orthorhombic Mg5La2 (Ibam) | DFT (r2SCAN) | imaginary part of the dielectric constant due to interband transitions at 3 eV: 6.7 | imaginary part of the dielectric constant due to interband transitions at 5 eV: 4.4
TaNi3Zn2 (P4/mmm) | DFT (r2SCAN) | imaginary part of the dielectric constant due to interband transitions at 3 eV: 11 | imaginary part of the dielectric constant due to interband transitions at 5 eV: 9.9
Zr2TaAl (Pmmm) | DFT (r2SCAN) | imaginary part of the dielectric constant due to interband transitions at 0.5 eV: 36 | imaginary part of the dielectric constant due to interband transitions at 0.75 eV: 32 | imaginary part of the dielectric constant due to interband transitions at 1 eV: 28 | imaginary part of the dielectric constant due to interband transitions at 1.25 eV: 32 | imaginary part of the dielectric constant due to interband transitions at 1.5 eV: 29 | imaginary part of the dielectric constant due to interband transitions at 2 eV: 25
rhombohedral ZnCuNiCa (R3m) | DFT (r2SCAN) | imaginary part of the dielectric constant due to interband transitions at 0.5 eV: 55 | imaginary part of the dielectric constant due to interband transitions at 0.75 eV: 16 | imaginary part of the dielectric constant due to interband transitions at 1 eV: 16 | imaginary part of the dielectric constant due to interband transitions at 1.25 eV: 14 | imaginary part of the dielectric constant due to interband transitions at 1.5 eV: 12 | imaginary part of the dielectric constant due to interband transitions at 2 eV: 11
Sc2TiAl9 (P4/mmm) | DFT (r2SCAN) | imaginary part of the dielectric constant due to interband transitions at 3 eV: 20 | imaginary part of the dielectric constant due to interband transitions at 5 eV: 13
tetragonal RuBaSi (P4/nmm) | DFT (r2SCAN) | imaginary part of the dielectric constant due to interband transitions at 0.5 eV: 28 | imaginary part of the dielectric constant due to interband transitions at 0.75 eV: 22 | imaginary part of the dielectric constant due to interband transitions at 1 eV: 25 | imaginary part of the dielectric constant due to interband transitions at 1.25 eV: 8.6 | imaginary part of the dielectric constant due to interband transitions at 1.5 eV: 5.7 | imaginary part of the dielectric constant due to interband transitions at 2 eV: 7.5
orthorhombic PtPd2Ca2 (Immm) | DFT (r2SCAN) | imaginary part of the dielectric constant due to interband transitions at 3 eV: 11 | imaginary part of the dielectric constant due to interband transitions at 5 eV: 5.5
tetragonal CuY4Se3 (I4/mmm) | DFT (r2SCAN) | imaginary part of the dielectric constant due to interband transitions at 3 eV: 6.9 | imaginary part of the dielectric constant due to interband transitions at 5 eV: 5.4
tetragonal AlCr2Si3 (P4mm) | DFT (r2SCAN) | imaginary part of the dielectric constant due to interband transitions at 3 eV: 17 | imaginary part of the dielectric constant due to interband transitions at 5 eV: 28
tetragonal Sn3GaCu4Sr2 (P-4m2) | DFT (r2SCAN) | imaginary part of the dielectric constant due to interband transitions at 0.5 eV: 46 | imaginary part of the dielectric constant due to interband transitions at 0.75 eV: 34 | imaginary part of the dielectric constant due to interband transitions at 1 eV: 20 | imaginary part of the dielectric constant due to interband transitions at 1.25 eV: 20 | imaginary part of the dielectric constant due to interband transitions at 1.5 eV: 20 | imaginary part of the dielectric constant due to interband transitions at 2 eV: 9.6
tetragonal GaFeRh2 (P4/mmm) | DFT (r2SCAN) | imaginary part of the dielectric constant due to interband transitions at 3 eV: 21 | imaginary part of the dielectric constant due to interband transitions at 5 eV: 7.0
orthorhombic Sc4SiCBi (Cmcm) | DFT (r2SCAN) | imaginary part of the dielectric constant due to interband transitions at 0.5 eV: 19 | imaginary part of the dielectric constant due to interband transitions at 0.75 eV: 19 | imaginary part of the dielectric constant due to interband transitions at 1 eV: 20 | imaginary part of the dielectric constant due to interband transitions at 1.25 eV: 14 | imaginary part of the dielectric constant due to interband transitions at 1.5 eV: 13 | imaginary part of the dielectric constant due to interband transitions at 2 eV: 15
Sr2MgAu3Zn4 (P-4m2) | DFT (r2SCAN) | imaginary part of the dielectric constant due to interband transitions at 3 eV: 4.7 | imaginary part of the dielectric constant due to interband transitions at 5 eV: 4.7
trigonal Ga2Zn2AgCa (P-3m1) | DFT (r2SCAN) | imaginary part of the dielectric constant due to interband transitions at 3 eV: 14 | imaginary part of the dielectric constant due to interband transitions at 5 eV: 4.9
SrAlGe3 (I4mm) | DFT (r2SCAN) | imaginary part of the dielectric constant due to interband transitions at 0.5 eV: 78 | imaginary part of the dielectric constant due to interband transitions at 0.75 eV: 32 | imaginary part of the dielectric constant due to interband transitions at 1 eV: 13 | imaginary part of the dielectric constant due to interband transitions at 1.25 eV: 9.3 | imaginary part of the dielectric constant due to interband transitions at 1.5 eV: 8.4 | imaginary part of the dielectric constant due to interband transitions at 2 eV: 14
tetragonal PtY2N2 (I4/mmm) | DFT (r2SCAN) | imaginary part of the dielectric constant due to interband transitions at 0.5 eV: 9.1 | imaginary part of the dielectric constant due to interband transitions at 0.75 eV: 9.8 | imaginary part of the dielectric constant due to interband transitions at 1 eV: 16 | imaginary part of the dielectric constant due to interband transitions at 1.25 eV: 39 | imaginary part of the dielectric constant due to interband transitions at 1.5 eV: 27 | imaginary part of the dielectric constant due to interband transitions at 2 eV: 8.0
orthorhombic SnZn5Y6 (Cmmm) | DFT (r2SCAN) | imaginary part of the dielectric constant due to interband transitions at 0.5 eV: 31 | imaginary part of the dielectric constant due to interband transitions at 0.75 eV: 11 | imaginary part of the dielectric constant due to interband transitions at 1 eV: 12 | imaginary part of the dielectric constant due to interband transitions at 1.25 eV: 23 | imaginary part of the dielectric constant due to interband transitions at 1.5 eV: 27 | imaginary part of the dielectric constant due to interband transitions at 2 eV: 22
tetragonal AgCu6Pt (P4/mmm) | DFT (r2SCAN) | imaginary part of the dielectric constant due to interband transitions at 0.5 eV: 70 | imaginary part of the dielectric constant due to interband transitions at 0.75 eV: 81 | imaginary part of the dielectric constant due to interband transitions at 1 eV: 41 | imaginary part of the dielectric constant due to interband transitions at 1.25 eV: 24 | imaginary part of the dielectric constant due to interband transitions at 1.5 eV: 18 | imaginary part of the dielectric constant due to interband transitions at 2 eV: 13
cubic BiPtZr6 (Pm-3) | DFT (r2SCAN) | imaginary part of the dielectric constant due to interband transitions at 0.5 eV: 83 | imaginary part of the dielectric constant due to interband transitions at 0.75 eV: 58 | imaginary part of the dielectric constant due to interband transitions at 1 eV: 53 | imaginary part of the dielectric constant due to interband transitions at 1.25 eV: 50 | imaginary part of the dielectric constant due to interband transitions at 1.5 eV: 53 | imaginary part of the dielectric constant due to interband transitions at 2 eV: 24
LaYS2 (P4/mmm) | DFT (r2SCAN) | imaginary part of the dielectric constant due to interband transitions at 3 eV: 1.7 | imaginary part of the dielectric constant due to interband transitions at 5 eV: 3.8
tetragonal Fe4MnTa5 (P4/mmm) | DFT (r2SCAN) | imaginary part of the dielectric constant due to interband transitions at 0.5 eV: 47 | imaginary part of the dielectric constant due to interband transitions at 0.75 eV: 25 | imaginary part of the dielectric constant due to interband transitions at 1 eV: 23 | imaginary part of the dielectric constant due to interband transitions at 1.25 eV: 28 | imaginary part of the dielectric constant due to interband transitions at 1.5 eV: 27 | imaginary part of the dielectric constant due to interband transitions at 2 eV: 28
Ta2RhC (R-3m) | DFT (r2SCAN) | imaginary part of the dielectric constant due to interband transitions at 0.5 eV: 68 | imaginary part of the dielectric constant due to interband transitions at 0.75 eV: 62 | imaginary part of the dielectric constant due to interband transitions at 1 eV: 51 | imaginary part of the dielectric constant due to interband transitions at 1.25 eV: 26 | imaginary part of the dielectric constant due to interband transitions at 1.5 eV: 21 | imaginary part of the dielectric constant due to interband transitions at 2 eV: 23
rhombohedral InHf6N (R-3) | DFT (r2SCAN) | imaginary part of the dielectric constant due to interband transitions at 3 eV: 13 | imaginary part of the dielectric constant due to interband transitions at 5 eV: 6.9
tetragonal Pt4Ni4Mn (I4/mmm) | DFT (r2SCAN) | imaginary part of the dielectric constant due to interband transitions at 0.5 eV: 80 | imaginary part of the dielectric constant due to interband transitions at 0.75 eV: 55 | imaginary part of the dielectric constant due to interband transitions at 1 eV: 43 | imaginary part of the dielectric constant due to interband transitions at 1.25 eV: 34 | imaginary part of the dielectric constant due to interband transitions at 1.5 eV: 30 | imaginary part of the dielectric constant due to interband transitions at 2 eV: 22